Compound; Space group; Theory; Mean atomic volume [Å^3/atom]
CrAl4; Im-3m; AM05; 17.9